Computed values

Crystal & Symmetry & Method & Remark & Result \\
\hline
Ca$_{3}$S$_{4}$Te$_{2}$Zn$_{3}$ & P3m1, #156 & DFT (r2SCAN) & - & volume of the conventional unit cell (12 atoms) 333.4 Å³; volume per atom 27.78 Å³ \\
BaZnSn2S6 & P1 & r2SCAN+rVV10 & - & unit cell volume (10 atoms) 251.2 Å³ \\
MgPd$_{2}$Sn & Fm-3m, #225 & DFT (r2SCAN) & - & conventional cell volume (16 atoms) 267.2 Å³ \\
monoclinic NiCo2Se4 & C2/m & DFT (PBEsol) & - & conventional cell volume 218.8 Å³; number of atoms in the cell 14; volume per atom 15.63 Å³ \\
Br$_{2}$Fe & P-3m1, #164 & revPBE+D3 & D3 may have made this false & cell volume 71.40 Å³; number of formula units Z 1; volume per atom 23.80 Å³ \\
AgBr$_{2}$Rb$_{3}$ & I4/mmm, #139 & DFT (r2SCAN) & - & unit cell volume 519.1 Å³; number of formula units Z 2 \\
PdS$_{8}$SrV$_{2}$ & P-3, #147 & PET-MAD-S 1.6 (machine-learned potential) & - & volume of the conventional unit cell 259.9 Å³; number of formula units Z 1 \\
ordered Zr$_{0.5}$Ti$_{0.5}$N & P-3m1, #164 & r2SCAN+D3(BJ) & - & cell volume V 85.37 Å³; number of atoms in the cell 8 \\